First-principles data

r²SCAN gives HoCo4B4 [P4_2/nmc] a max. spin moment in a sphere (excl. 4f moments) of 0.63 μ_B and an energy difference E_non-AM − EAM between the most stable non-altermagnetic and altermagnetic orders of -31 meV per magnetic atom.
r2SCAN+U predicts that Ho2Cu(SO4)2(TeO3)2 [P-1] has a max. spin moment in a sphere (excl. 4f moments) of 0.72 μ_B.